Computed values

With LAK, we obtain for La2GaAl2Ge in P-6m2 (remark: doubtful: it includes the strain energy of another functional's geometry) a formation energy of -0.72 eV per atom. With HSE, we obtain for Na2SnS2F2 in C2/m a calculated least direct gap of 2.97 eV, a calculated band gap with spin-orbit coupling of 2.71 eV and a calculated least direct gap with spin-orbit coupling of 2.98 eV. Calculations on BeZnTe2 in Cm with GGA-PBEsol yield a formation energy of -0.36 eV per atom. With r2SCAN+U, we obtain for Fe4O3F5 in Cmcm (remark: without LO-TO splitting) a highest zone-center phonon frequency of 711 cm⁻¹. With HISS, we obtain for a sheet of CoSeBr in Pmmn (1 layer) (remark: doubtful: the run may have ended in a false, metastable or unconverged electronic or spin state) a net magnetic moment of 0.03 μB per atom. Calculations on F on O's site in Ba2LaBiO6 in C2/m (site 4i at 0.27 0 0.19, in the growth that favours it most) with r2SCAN with HSE06 band edges (remark: further charges may be stable) yield a formation energy with Fermi level at valence band top (charge +1) of -1.50 eV. Experiment gives LiC6 (P6/mmm) a plasma energy of 5.5 eV (in the basal plane, optical reflectance). Calculations on LiC6 in P6/mmm with r²SCAN yield a phonon-limited resistivity at 300 K along the best direction in r2SCAN of 2.31 μΩ cm, a ratio of the highest to the lowest resistivity by direction in r2SCAN of 7.68, a phonon-limited resistivity at 77 K by Ziman's formula in r2SCAN of 0.20 μΩ cm, a rise of the phonon-limited resistivity with temperature at 300 K in r2SCAN of 0.673 % per K, a Drude lifetime of the electrons at 300 K in r2SCAN of 43.2 fs and a plasma energy in r2SCAN of 5.90 eV. Calculations on K3BaHf2W2O12 in P-4m2 with r²SCAN yield a spin polarisation of the current, negative for the minority spin of 0.00 %, a lowest plasma frequency of any direction of 2.66 eV, a highest plasma frequency of any direction of 2.69 eV, a resistivity times mean free path of 30.6 10⁻¹⁶ Ω m², a resistivity times mean free path, along the best axis of 30.3 10⁻¹⁶ Ω m² and a resistivity times mean free path, along the worst axis of 30.8 10⁻¹⁶ Ω m². With HSE06 + SOC, we obtain for p-type conduction in CsC4O3N2H4I in P-1 a Seebeck coefficient at 300 K (doping 1e+18 per cm³) of 690 μV/K, a Seebeck coefficient at 300 K (doping 1e+19 per cm³) of 491 μV/K, a Seebeck coefficient at 300 K (doping 1e+20 per cm³) of 291 μV/K and a Seebeck coefficient at 300 K (doping 1e+21 per cm³) of 80 μV/K. Calculations on ZrSe2 (zirconium diselenide) in R-3m with LDA yield a volume of 24.7 Å³ per atom. Calculations on TaNi2Pt in I-4m2 with r²SCAN yield a states at Fermi level with spin-orbit coupling of 0.41 per eV per atom and a cohesive energy with spin-orbit coupling of 5.99 eV/atom. With PET-MAD-S 1.6 (machine-learned potential), we obtain for GeSi2 in I-4m2 (-3% biaxial strain parallel to (001)) an energy relative to the unstrained cell of 17.44 meV/atom and a mean in-plane stress, positive in tension of -4.626 GPa. Calculations on CoV2O6 (cobalt metavanadate) in Amm2 with r2SCAN+U yield a mean electron effective mass of 3.40 electron masses. Calculations on Al2S3 in R-3c with PBEsol, with the gap widened to HSE06's yield an electronic permittivity with the gap widened to HSE06's of 6.4 and a static permittivity with the gap widened to HSE06's of 13.7. Calculations on Ag3AsO3 in R3c (-0.75% biaxial strain parallel to (0001)) with MACE-MPA-0+D3(BJ) (machine-learned potential) yield an energy relative to the unstrained cell of 0.458 meV/atom and a mean in-plane stress, positive in tension of -0.727 GPa. With r2SCAN + SOC, we obtain for AgScHfS4 in Imma (remark: The undoped crystal's own electrons and holes change the coefficient by 10 μV/K or more up to 10¹⁸ per cm³ at 900 K, and the second set's often at heavier doping and lower temperature too. Those values hang on the gap, and on giving electrons and holes the same relaxation time. r2SCAN usually makes a gap too narrow. HSE06 gives these bands a gap of 1.55 eV) a undoped Seebeck coefficient with scattering by density of states (600 K) of -486 μV/K and a undoped Seebeck coefficient with scattering by density of states (900 K) of -312 μV/K. With r²SCAN, we obtain for NbFeNi2 in I4/mmm an elastic constant (C11) of 256 GPa, an elastic constant (C12) of 180 GPa, an elastic constant (C13) of 152 GPa, an elastic constant (C33) of 324 GPa, an elastic constant (C44) of 121 GPa and an elastic constant (C66) of 128 GPa. Calculations on Sc4CoSb in C2/c with r²SCAN yield a plasma frequency of 1.44 eV, a rms Fermi velocity of 1.87 ×10⁵ m/s, a resistivity times mean free path of 48.3 ×10⁻¹⁶ Ω m², a lowest plasma frequency of 0.85 eV, a highest plasma frequency of 1.89 eV and a resistivity times mean free path along best axis of 28.3 ×10⁻¹⁶ Ω m². Calculations on Cs2RbIF6 in P-1 with r2SCAN shifted to the HSE06 gap yield a refractive index at 589 nm (at 22° from c) of 1.48, a refractive index at 589 nm (at 39° from a) of 1.62 and a refractive index at 589 nm (at 47° from b) of 1.62. With r2SCAN+U, we obtain for Ruddlesden–Popper potassium tetrafluoronickelate an electrons per atom (filled shells, K 3p) of 6.0, a band centre from the valence band top (filled shells, K 3p) of -10.69 eV, an electrons per atom (filled shells, Ni 3d) of 8.2, a band centre from the valence band top (filled shells, Ni 3d) of -1.43 eV, an electrons per atom (filled shells, F 2p) of 5.8 and a band centre from the valence band top (filled shells, F 2p) of -2.30 eV. With HSE06 + SOC, we obtain for free carriers (electrons) in CaMoO4 (calcium molybdate) in I4_1/amd a Seebeck coefficient at 900 K (doping 1e+18 per cm³) of -659 μV/K, a Seebeck coefficient at 900 K (doping 1e+19 per cm³) of -461 μV/K, a Seebeck coefficient at 900 K (doping 1e+20 per cm³) of -267 μV/K and a Seebeck coefficient at 900 K (doping 1e+21 per cm³) of -99 μV/K. Calculations on CePu2O6 in P-3m1 with r²SCAN yield a net magnetic moment of 0.89 μB per atom. Calculations on NbWMo2B4(102) in Amm2 (Mo termination above 2 B and Nb and, on the other side, W termination above 2 B) with r²SCAN yield a mean surface energy of 3.34 J/m² and a mean tensile surface stress averaged over directions of 2.9 N/m. Calculations on Na2TiCl6 (sodium hexachlorotitanate) in P-3m1 (temperature: 300) with Boltzmann equation in the hybrid HSE06 yield a mean width of the phonons, as a share of their frequency, at 300 K by the Boltzmann equation in HSE06 of 14.30 %.